With DFT-r2SCAN, we obtain for a Bi_Te center (site 1 of 3) in HgZn4Te5 (space group I-4m2, no. 119) (sublattice concentration 1/25) a substitution energy of 2.17 eV.
Calculations on CrTiVSe4 (space group Cm, no. 8) with DFT-r2SCAN yield an electron effective mass of 1.70 m_e.
Calculations on Hf5CoSn3 (space group P63/mcm, no. 193) with DFT-r2SCAN yield a sizes of spin moments (with spin-orbit coupling, Co) of 1.31 μB and a net spin moment (with spin-orbit coupling) of 0.58 μB per formula unit.
Calculations on a (10-10)-oriented surface of Na3Sc8Zr3S16 (space group P63/mmc, no. 194) with DFT-r2SCAN yield a surface energy of 0.73 J/m2.
With DFT-r2SCAN, we obtain for CrFe2SnC (space group C2/m) a field gradient Vzz (Cr) of -7.84 ×10²¹ V/m², a field gradient's asymmetry (Cr) of 0.14, a quadrupole coupling size (Cr) of 28.4 MHz, a highest NQR line (Cr) of 14.3 MHz, a field gradient Vzz (Fe) of -8.27 ×10²¹ V/m² and a field gradient's asymmetry (Fe) of 0.47.
With DFT-r2SCAN, we obtain for FeNi5Pt6 (space group Immm, no. 71) a magnetic moment of 0.85 μB/atom.
With HSE03, we obtain for SrMg2P2 (space group I4/mmm) a theoretical band gap of 1.07 eV.
With DFT-r2SCAN, we obtain for LaPdPtGe2 (space group P4/nmm, no. 129) an electrons per atom (filled shells, La 5d) of 2.1, a band centre from the Fermi level (filled shells, La 5d) of -2.69 eV, an electrons per atom (filled shells, La 4f) of 0.2, a band centre from the Fermi level (filled shells, La 4f) of -2.11 eV, an electrons per atom (filled shells, Pd 4d) of 9.2 and a band centre from the Fermi level (filled shells, Pd 4d) of -3.41 eV.
With DFT-r2SCAN, we obtain for LaNi3Ge2 (space group P63/mmc, no. 194) a plasma frequency of 4.65 eV, a rms Fermi velocity of 4.88 ×10⁵ m/s, a resistivity times mean free path of 11.6 ×10⁻¹⁶ Ω m², a lowest plasma frequency of 3.77 eV, a highest plasma frequency of 5.03 eV and a resistivity times mean free path along best axis of 9.97 ×10⁻¹⁶ Ω m².
Calculations on a dilute Zr solute in L10 CoPt (space group P4/mmm) with DFT-r2SCAN (remark: it replaces Co; with a chemical potential of -0.1 eV for the replaced atom) yield a heat of solution from its element of -2.46 eV.
Calculations on the (102) surface of MnFeTe2 (space group Pmma) with r2SCAN+rVV10 yield a surface energy of 0.52 J/m2.
With r2SCAN with HSE06 band edges, we obtain for a Si_Ga center in NaLaGa4S8 (space group Fddd, no. 70) (Wyckoff position 32h (0.12, 0.26, 0.75), at the chemical potential limit most favourable to the defect) (remark: further charges may be stable) a formation energy with Fermi level at valence band top (charge +1) of -1.61 eV and a formation energy with Fermi level at valence band top (charge -1) of 4.61 eV.
Calculations on TaNbZnNi (space group P4mm, no. 99) with PET-OMat-S (machine-learned potential) yield a bulk modulus of 160 GPa.
Calculations on RbNpI2Br6 (space group P-1, no. 2) with r2SCAN+rVV10 yield an electron density of states mass of 5.8 m_e, an effective density of conduction states at 300 K of 3.5e+20 per cm³, a distance to the next conduction band of its spin of 0.06 eV, a hole mass of 11 m_e, a hole density of states mass of 10 m_e and an effective density of valence states at 300 K of 8e+20 per cm³.
Calculations on Lu5Y3O12 (space group I212121) with DFT-r2SCAN yield an energy above hull of 2 meV/atom, a cohesive energy of 7.27 eV/atom and a density of 7.76 g/cm³.
With DFT-PBEsol, we obtain for Na2AgTl3S6 (space group C2/m) (+2.25% biaxial strain in the (001) plane) an energy relative to the unstrained cell of 6.141 meV/atom and a mean in-plane stress, positive in tension of 1.995 GPa.
Calculations on BeMg2ZnS4 (space group P-42m, no. 111) with DFT (LDA) yield a bulk modulus of 76 GPa.
Calculations on Ca4Au3As (space group I4/mmm) with DFT-r2SCAN yield an absorption of a small sphere in water (400 to 700 nm) of 26 μm²/μm³ and an absorption of a small sphere in water (700 to 1350 nm) of 8.4 μm²/μm³.
Calculations on C4H14F2N2O10P2U2 (space group P-1, no. 2) with r2SCAN+rVV10 yield a volume of 10.1 Å³/atom.
With r2SCAN+rVV10 with HSE06 band edges, we obtain for P-1 HfZrO4(101) [baddeleyite (-101)] on C2/m HgCdO2(11-1) a valence offset (film less substrate) of -0.44 eV and a conduction offset (film less substrate) of 3.08 eV.
With r2SCAN+rVV10, we obtain for CaY2Te2Se2 (space group P2/m, no. 10) (remark: without LO-TO splitting) a highest zone-center phonon of 223 cm-1.
With DFT-r2SCAN, we obtain for BaAuIn2Al (space group I4mm) a states at the Fermi level of 0.42 per eV per atom.
With r2SCAN+rVV10, we obtain for K2CaCdP2 (space group Ibam, no. 72) a formation energy of -0.73 eV/atom.
Calculations on Ba2Zn3Al4Si (space group P-4m2, no. 115) with DFT-r2SCAN yield a field gradient Vzz (Ba) of -4.10 ×10²¹ V/m², a field gradient's asymmetry (Ba) of 0.45, a quadrupole coupling size (Ba) of 23.4 MHz, a highest NQR line (Ba) of 12.1 MHz, a field gradient Vzz (Si) of -3.08 ×10²¹ V/m² and a field gradient's asymmetry (Si) of 0.00.